First-principles data

With revTPSS, we obtain for a neutral Sr vacancy in Sr2RuAlO6 in Fm-3m (40-atom cell) (remark: not the ground state; doubtful: the moment doesn't fit the electron count, so bands are partly filled on this k-mesh) a theoretical ε(lowest unoccupied) − ε(highest occupied) of 0.000 eV. With HSEsol, we obtain for platinum on the tin site in SnSb2Te4 in R-3m (1 in 4) (remark: doubtful: a hybrid seldom loses a moment, so this one has probably kept a false state from its start) a theoretical ε(lowest unoccupied) − ε(highest occupied) of 0.000 eV, a total spin moment m_s of the cell of 0.001 μ_B and a largest local magnetic moment (spin contribution) of 0.001 μ_B.